Computed values

r2SCAN+rVV10 gives Y<sub>8</sub>GeAs<sub>3</sub>Te<sub>4</sub> in R-3m, #166 a mean Bader charge on yttrium atoms of 1.74 e, a mean Bader charge on germanium atoms of -2.18 e, a mean Bader charge on arsenic atoms of -1.98 e and a mean Bader charge on tellurium atoms of -1.44 e.

r2SCAN+rVV10 predicts that C<sub>16</sub>H<sub>15</sub>N<sub>3</sub>O<sub>3</sub>S in P-1, #2 has a mean Bader charge on carbon atoms of 0.14 e, a mean Bader charge on hydrogen atoms of 0.10 e, a mean Bader charge on oxygen atoms of -1.31 e, a mean Bader charge on nitrogen atoms of -1.02 e and a mean Bader charge on sulfur atoms of 3.21 e.

r2SCAN gives MnNiRh4Ga2 in P4/mmm a mean Bader charge on manganese atoms of 0.87 e, a mean Bader charge on nickel atoms of 0.31 e, a mean Bader charge on rhodium atoms of -0.58 e and a mean Bader charge on gallium atoms of 0.58 e.

r2SCAN predicts that YIr<sub>4</sub>Ge<sub>6</sub> in I-42m, #121 has a mean Bader charge on yttrium atoms of 1.85 e, a mean Bader charge on iridium atoms of -0.99 e and a mean Bader charge on germanium atoms of 0.35 e.